Calculated properties

[EAM (force field)] orthorhombic Fe-Cu-Pt-Pd compound FeCuPt3Pd4 [Fmm2, no. 42]: bulk elastic modulus = 234 GPa
[MACE-MPA-0+D3(BJ) (machine-learned potential)] rhombohedral AlCdPS [R3m, no. 160]: c44 = 21.18 GPa, Poisson's ratio (Hill) = 0.360, polycrystalline longitudinal sound velocity = 5.456 km s⁻¹, isotropic aggregate VS = 2.551 km s⁻¹, Debye temperature derived from elastic moduli = 303.4 K
[r²SCAN+rVV10] tetragonal Cu2HgSiTe4(001) covered by cubic VN(100) (remark: this method failed a lab check: work of separation): work of separation per unit area = 0.67 J m-2
[DFT-r2SCAN] orthorhombic La-Pd-Zn compound La2PdZn3 [Pmm2, no. 25]: volume-specific absorption cross-section σ_abs/V of a small sphere in H₂O (400–700 nm) = 28 μm²/μm³, volume-specific absorption cross-section σ_abs/V of a small sphere in H₂O (700–1350 nm) = 4.3 μm²/μm³
[r²SCAN+U] La3MoO7 [P212121]: largest local spin moment inside an integration sphere = 0.49 μ_B, average spin splitting within 1 eV below the valence band maximum = 0.001 eV, avg. spin splitting (CBM to CBM + 1 eV) = 0.003 eV, energy difference E_non-AM − EAM between the most stable non-altermagnetic and altermagnetic orders = 0.3 meV per magnetic atom
[r²SCAN shifted to the HSE06 gap] CsPrW2O8 [C2/c]: static refractive index n(0) = 2.06, optical dielectric constant = 4.24, n at 589 nm = 2.11, long-wavelength birefringence = 0.048, birefringence value (Δn) at λ = 589 nm = 0.051, νd = 32
[DFT-r2SCAN] La5As4Sb [R-3m]: volume = 30.8 A^3/atom
[DFT-r2SCAN] cubic thallium protactinium niobium oxide Tl4Pa3NbO12 [Im-3m, no. 229]: 5f-projected electron count per Pa site in the occupied bands = 1.5, band center ε_5f − E_VBM of occupied Pa states = -2.52 eV, 4d-projected electron count per Nb site in the occupied bands = 2.5, band center ε_4d − E_VBM of occupied Nb states = -3.77 eV, 2p-projected electron count per O site in the occupied bands = 4.7, band center ε_2p − E_VBM of occupied O states = -2.59 eV
[r²SCAN+rVV10] triclinic sodium lithium plutonium chloride NaLi2PuCl8 [P-1, no. 2]: valence band effective density of states Nv at 300 K = 5.3e+20 cm^-3, spacing between the uppermost valence band and the next one of like spin = 0.14 eV, energy spacing ΔE between the α- and β-spin valence-band tops = 0.03 eV
[DFT-r2SCAN] tetragonal La-Ni-Ga-Al compound La2Ni4Ga3Al [P-4m2, no. 115]: reflectivity at 450 nm = 49 %, reflectivity at 550 nm = 56 %, reflectivity at 633 nm = 60 %, reflectivity at 650 nm = 61 %
[DFT-r2SCAN] spinel copper cobalt sulfide, (110)-oriented surface, top layer CuCoS2, then S: work function Φ = 5.62 eV
[DFT-r2SCAN] glassy iron-cobalt-tantalum-zirconium (69 at.% Fe, 15 at.% Co, 10 at.% Ta and 6 at.% Zr) (remark: a learned potential made the glass): mass density (ρ) = 9.055 g cm⁻³, energy of formation from the elements = 0.074 eV atom⁻¹
[r²SCAN+rVV10] monoclinic dicesium plutonyl tetrachloride [C2/m, no. 12]: vibrational Helmholtz free energy at 50 K = 33 meV per atom, vibrational Helmholtz free energy at 100 K = 26 meV per atom, vibrational Helmholtz free energy at 200 K = -1 meV per atom, vibrational Helmholtz free energy at 298 K = -37 meV per atom, vibrational Helmholtz free energy at 600 K = -192 meV per atom, vibrational Helmholtz free energy at 1000 K = -455 meV per atom
[DFT-r2SCAN] Sc5Rh6In [Cmmm]: C44 = 66.0 GPa, C55 = 65.4 GPa, C66 = 70.6 GPa
[DFT-r2SCAN] monoclinic calcium yttrium zirconium nitride Ca3YZr2N6 [C2/m, no. 12]: optical dielectric constant (real part, 633 nm) = 8.9, imaginary part of the dielectric function at 633 nm = 3.7
[DFT-r2SCAN] tetragonal neodymium cobalt germanide NdCoGe3 [I4mm, no. 107]: 5d-projected electron count per Nd site in the occupied bands = 2.3, normalized first moment of the occupied Nd 5d projected density of states about EF = -3.26 eV, 3d-projected electron count per Co site in the occupied bands = 8.0, normalized first moment of the occupied Co 3d projected density of states about EF = -1.98 eV, 4s-projected electron count per Ge site in the occupied bands = 1.4, normalized first moment of the occupied Ge 4s projected density of states about EF = -8.75 eV